Simulation summary

Q: What does r2SCAN give for orthorhombic Ba2SrTi3O9 [Cmm2]?
A: The energy above the convex hull is 6 meV/atom, the cohesive energy is 6.45 eV per atom and the mass density is 5.70 g/cc.

Task: estimate the r2SCAN result for tetragonal Ni4Zn3Al [P4/mmm].
Answer: mean atoms-in-molecules (AIM) basin volume for Ni 13.5 Å^3, mean atoms-in-molecules (AIM) basin volume for Zn 11.3 Å^3 and mean atoms-in-molecules (AIM) basin volume for Al 5.3 Å^3

Q: What does r2SCAN+rVV10 with HSE06 band edges give for the point defect Ni_Bi in monoclinic BaBi2O4 [C2/m] (Wyckoff site 4i, x = 0.43, y = 0, z = 0.74)?
A: The number of unpaired electrons in the +1 charge state is 2, the number of unpaired electrons in the 0 charge state is 1 and the number of unpaired electrons in the -1 charge state is 2.

Q: What does r2SCAN give for In in dilute solid solution in hexagonal GaTi3N2 [P63/mmc]?
A: The ΔH_sol(In) is -0.10 eV, the In solution enthalpy at saturation is 0.19 eV and the In-induced volume change per dopant atom is 4.9 Å^3.

Q: What does r2SCAN give for CrB-type TaB?
A: The size of the B NMR quadrupolar coupling CQ is 0.358 MHz and the highest NQR transition frequency for B is 0.191 MHz.

Task: estimate the TASK result for cubic Ba4AsS3 [Pm-3m].
Answer: density of states N(E) averaged over approximately EF ± 0.2 eV 0.554 states/eV per atom

In the lab, LiBr (Fm-3m) shows a bulk modulus of 23.8 GPa.
Task: estimate the PET-MAD, Reuss's bound at 300 K, on a structure that the potential relaxed and DFT didn't result for rock-salt LiBr [Fm-3m].
Answer: compression modulus 24 GPa

Q: What does r2SCAN+rVV10 give for amorphous Te52As30Ge18 (remark: a learned potential made the glass; this method failed its lab check; its conductivities tend to be low)?
A: The AF thermal conductivity at 100 K is 0.120 W/(m K), the AF thermal conductivity at 150 K is 0.125 W/(m K), the AF thermal conductivity at 200 K is 0.127 W/(m K), the AF thermal conductivity at 250 K is 0.128 W/(m K), the AF thermal conductivity at 400 K is 0.129 W/(m K) and the AF thermal conductivity at 500 K is 0.129 W/(m K).

Q: What does r2SCAN give for rhombohedral NiPt2Au [R-3m]?
A: The spectral width of the hyperbolic regime is 0.00 eV and the mean imaginary dielectric constant ε₂ due to interband transitions at wavelengths of 800 to 2500 nm is 41.

Task: estimate the r2SCAN+rVV10 with HSE06 band edges result for the point defect V_Te in rhombohedral TlBiTe2 [R-3m] (Δμ at the growth limit of lowest defect ΔHf) (remark: further charges may be stable).
Answer: defect formation energy at mid-gap 1.17 eV

Q: What does PET-OMAD-S (machine-learned potential) give for hexagonal Y3Rh2ZnIn3 [P-62m] (remark: without LO-TO splitting)?
A: The highest optical phonon frequency at Γ is 178 cm⁻¹.

Task: estimate the r2SCAN result for orthorhombic SrZn4 [Cmcm].
Answer: ΔEf -0.2 eV per atom

Q: What does r2SCAN give for the (1 0 0) face of tetragonal BePdSe2 [P42/mmc]?
A: The surface energy is 0.7 J/m².

Task: estimate the r2SCAN+rVV10 shifted to the HSE06 gap result for triclinic C2H9N4O4PS [P-1].
Answer: static index of refraction (electronic only) 1.67, high-frequency dielectric constant ε∞ 2.79, real part of the complex refractive index at 589 nm 1.70, long-wavelength birefringence 0.254, double refraction for 589 nm light 0.285 and Abbe number 30

Task: estimate the r2SCAN with spin–orbit coupling result for hole-type charge carriers in cubic Li2PtH6 [Fm-3m].
Answer: S at carrier concentration 1e+18 cm⁻³ and T = 900 K 827 μV K⁻¹, S at carrier concentration 1e+19 cm⁻³ and T = 900 K 628 μV K⁻¹, S at carrier concentration 1e+20 cm⁻³ and T = 900 K 430 μV K⁻¹ and S at carrier concentration 1e+21 cm⁻³ and T = 900 K 232 μV K⁻¹

Q: What does r2SCAN give for orthorhombic FeZr6N4 [Cmcm]?
A: The mean net atomic charge of Fe from Bader analysis is -2.06 e, the mean net atomic charge of Zr from Bader analysis is 1.64 e and the mean net atomic charge of N from Bader analysis is -1.94 e.